Calculated properties

We ran r²SCAN on the (010) surface of SrAgAsO4 (space group Cmcm) (ending in half a plane of O over Ag) and found that its occupied surface-state energy referenced to the valence band top is 0.26 eV and its isotropic surface stress f (tensile positive) is 0.9 N/m.

When a (112)-oriented CdCuF4 surface (space group No. 140) (F termination above 2 F) is calculated with r²SCAN, the occupied surface-state energy referenced to the valence band top is 0.13 eV, the offset of the empty surface band minimum below the bulk CBM is 1.03 eV and the isotropic surface stress f (tensile positive) is 2.0 N/m.

We ran r²SCAN on a (100)-oriented BeCd4S5 surface (space group No. 82) (Cd termination above S) and found that its occupied surface-state energy referenced to the valence band top is 0.22 eV and its isotropic surface stress f (tensile positive) is 0.4 N/m.

When the (010) surface of SrP2O6 (space group P21/c) (ending in O over PO, O, O and P) is calculated with r²SCAN, the occupied surface-state energy referenced to the valence band top is 1.72 eV and the isotropic surface stress f (tensile positive) is 0.1 N/m.

We ran r²SCAN on a (001)-oriented B2Ge2O8Sr surface (space group No. 62) (Ge2O2 termination above O) and found that its occupied surface-state energy referenced to the valence band top is 0.65 eV and its isotropic surface stress f (tensile positive) is 1.0 N/m.

We ran r²SCAN on a (10-11)-oriented Ca3S2Se surface (space group No. 164) (half a plane of Se termination above Ca) and found that its occupied surface-state energy referenced to the valence band top is 0.27 eV and its isotropic surface stress f (tensile positive) is 0.4 N/m.